Computed values

Q: What does r2SCAN with HSE06 band edges give for the point defect N_Te in skutterudite Co₂Ge₃Te₃ [R3̄, #148] (site 18f at 0.05 0.6 0.6) (remark: further charges may be stable)?
A: The (0/3+) transition level above the valence band is 0.13 eV, the (0/3+) transition level below the conduction band is 0.97 eV, the (1-/0) acceptor level above the valence band is 0.64 eV and the (1-/0) acceptor level below the conduction band is 0.46 eV.

Task: estimate the DFT-r2SCAN result for Ca₂MnRh₄Ge₃ [P4̄m2, #115].
Answer: ρλ product along the least favorable axis 27.5 ×10⁻¹⁶ Ω m²

Task: estimate the PBE0 result for the Sn_Si–Ga_Si complex in quartz (SiO₂) [P3₂21, #154] (remark: some electrons of Ga_Si–Sn_Si(-2) may be the host's own).
Answer: (2-/1-) double acceptor level above the valence band 7.60 eV

Q: What does DFT-r2SCAN give for Sm₂AlGe₃ [Pnma, #62]?
A: The rigidity modulus is 44 GPa.

Q: What does DFT-HSE06 give for Sr₅Ge₂N₆ [C2/c, #15]?
A: The calculated energy gap is 2.51 eV.

Task: estimate the DFT-PBEsol result for MgPb₃SnS₅ [R3m, #160] (-3.6% uniaxial strain along [0001]).
Answer: frequency of the lowest Γ-point optical mode (negative values denote imaginary frequencies) 37.37 1/cm

Q: What does r2SCAN+U give for Ba2YCrO6 [Fm-3m]?
A: The average spin moment per Cr atom including induced moments is 1 Bohr magnetons.

Q: What does HSE06+SOC give for In0.3125Al0.6875As0.5P0.5/GaAs on GaAs(110)?
A: The CBO (second layer relative to the first layer) is -0.097 eV, the VBO (first layer relative to the second layer) is -0.511 eV, the calculated energy gap of the first layer is 1.912 eV and the calculated energy gap of the second layer is 1.304 eV.

Task: estimate the DFT-r2SCAN result for BaIrPd₂Ga₄ [R3̄m, #166].
Answer: average Bader charge of Ba 1.21 e, average Bader charge of Ir -1.05 e, average Bader charge of Pd -0.71 e and average Bader charge of Ga 0.32 e

Task: estimate the DFT-r2SCAN result for Sc₃Pt₄Al₄ [Immm, #71].
Answer: formation energy from the elements -1.13 eV per atom

Q: What does DFT-r2SCAN give for Lu3Zr4O12 [R3] (remark: the magnetic order is undecided)?
A: The magnetic moment is 0.05 Bohr magnetons per atom.

Q: What does DFT-r2SCAN give for the Sc₅Te₂ (001) surface [Cmcm, #63] (Sc₅Te₂-terminated, with Sc₅Te₂ beneath)?
A: The change in distance of the outermost Te atoms from the slab midplane on relaxation is 0.05 Å.

Task: estimate the r2SCAN+U result for Na₃NiOs₂O₉ [P3̄m1, #164].
Answer: average Bader charge of Na 0.91 e, average Bader charge of Ni 1.48 e, average Bader charge of Os 2.68 e and average Bader charge of O -1.06 e

Q: What does DFT-r2SCAN give for Pt₈In₂Bi [P4/mmm, #123]?
A: The imaginary part of the interband dielectric function at 3 eV is 12 and the imaginary part of the interband dielectric function at 5 eV is 6.4.

Task: estimate the DFT-r2SCAN result for WNi₂ [Immm, #71].
Answer: single-crystal elastic constant C11 456 GPa, single-crystal elastic constant C12 243 GPa, single-crystal elastic constant C13 129 GPa, single-crystal elastic constant C22 350 GPa, single-crystal elastic constant C23 224 GPa and single-crystal elastic constant C33 494 GPa

Task: estimate the DFT-r2SCAN result for ScHfCoCu [F4̄3m, #216].
Answer: electronic density of states at the Fermi level N(E_F) 0.52 per eV per atom